We ran SCAN on GeSSe (P63mc) (remark: doubtful: it includes the strain energy of another functional's geometry) and found that its ΔEf is -0.19 eV per atom.
When HfTiTa14 (Cmmm) is calculated with DFT (r2SCAN), the ΔEf is 0.05 eV per atom.
When ordered In2Se0.25S0.75 (Cm) is calculated with PET-MAD-S 1.6 (machine-learned potential), the ΔEf is -0.41 eV per atom.
When MgNiO2 (Pmmm) is calculated with DFT (PBEsol), the ΔEf is -1.74 eV per atom.
We ran DFT (r2SCAN) on NbPd14In (P4/mmm) and found that its ΔEf is -0.26 eV per atom.
When PbLi2RbF5 (P4/mmm) is calculated with DFT (r2SCAN), the ΔEf is -2.89 eV per atom.
We ran r2SCAN+rVV10 on AlY6Te5 (C2/m) and found that its ΔEf is -1.41 eV per atom.
When Zr3Ti3C2N4 (Pmm2) is calculated with rVV10 (remark: doubtful: it includes the strain energy of another functional's geometry), the ΔEf is -1.46 eV per atom.